Ga4Pd3NiY2 (P-4m2) / r2SCAN meta-GGA / distance to the convex hull: 39 meV per atom / energy of cohesion: 4.41 eV atom⁻¹ / DOS at EF: 0.61 per eV per atom / band-structure Sommerfeld coefficient γ_band: 14.4 mJ/(mol K²) / mass per unit volume: 7.78 g/cm3
Mn4V5P4 (I4/m) / r2SCAN meta-GGA / distance to the convex hull: 52 meV per atom / energy of cohesion: 4.51 eV atom⁻¹ / DOS at EF: 0.68 per eV per atom / band-structure Sommerfeld coefficient γ_band: 20.8 mJ/(mol K²) / mass per unit volume: 6.28 g/cm3